Br₃IZr₂ in Cm, monoclinic by r2SCAN+rVV10 → total magnetic moment 0.00 μB per formula unit
NaSb₂Sn₂ in C2/m, monoclinic by r2SCAN+rVV10 → total magnetic moment 0.00 μB per formula unit
O₄Se₃Sm₄ in Amm2, orthorhombic by r²SCAN (remark: 4f moments left out) → total magnetic moment 0.00 μB per formula unit
Nd₃P₂Te in P-3m1, trigonal by r²SCAN (remark: 4f moments left out) → total magnetic moment 0.00 μB per formula unit
KMgP in P2₁3, cubic by r2SCANh → total magnetic moment 0.00 μB per formula unit
Cd₃SeTe₂ in Cc, monoclinic by r2SCAN+rVV10 → total magnetic moment 0.00 μB per formula unit
AuClCs₄ in P2/m, monoclinic by r2SCAN+rVV10 → total magnetic moment 0.00 μB per formula unit
CoCuP₂Sr₂ in P-6m2, hexagonal by MS1 (remark: doubtful; other calculations of this phase find no net moment) → total magnetic moment 1.34 μB per formula unit
Ba₂NbO₆Zn in Fm-3m, cubic by r²SCAN → total magnetic moment 1.0 μB per formula unit
SiTe₂Tl in I-42m, tetragonal by r2SCAN+rVV10 → total magnetic moment 0.00 μB per formula unit
CrCuF₁₂Na₆ in R-3, rhombohedral by r²SCAN (remark: another spin order may be lower) → total magnetic moment 5.0 μB per formula unit
RhCo6Pd in P-6m2 by GGA-PBEsol → total magnetic moment 11.28 μB per formula unit
Hg2Zn3(CN)4Cl2 in C222 by r2SCAN+rVV10 → total magnetic moment 0.00 μB per formula unit
K₂Mn(SO₄)₂·2H₂O in P-1, triclinic by PBE+D3 (remark: D3 may have made this false; in its own antiferromagnetic order) → total magnetic moment 0.00 μB per formula unit
AuIr₅Rh₄ in P4mm, tetragonal by GGA-PBEsol → total magnetic moment 0.00 μB per formula unit
Th2Se3 in Pnma by r²SCAN (remark: the magnetic order is undecided) → total magnetic moment 0.2 μB per formula unit
CEr₂Mn₂Si₂ in C2/m, monoclinic by r²SCAN (remark: 4f moments left out) → total magnetic moment 0.00 μB per formula unit
Cr5CoGa3 in I4mm by GGA-PBEsol (remark: the magnetic order is undecided) → total magnetic moment 0.00 μB per formula unit
F₁₄MnV₃ in C2/m, monoclinic by r²SCAN (remark: another spin order may be lower) → total magnetic moment 4.00 μB per formula unit
Ag₃Pb in I4/mmm, tetragonal by r²SCAN → total magnetic moment 0.00 μB per formula unit
Ba₂MgO₆Rh in Fm-3m, cubic by GGA-PBEsol (remark: not the ground state) → total magnetic moment 2.50 μB per formula unit
LaPt₃Rh₂ in P6/mmm, hexagonal by r²SCAN → total magnetic moment 0.00 μB per formula unit
BFeMnO₄ in Pnma, orthorhombic by r2SCAN+U → total magnetic moment 0.00 μB per formula unit
Ca₃Cl₂Fe₂O₅ in I4/mmm, tetragonal by SCAN (remark: other calculations of this phase find no net moment) → total magnetic moment 9.43 μB per formula unit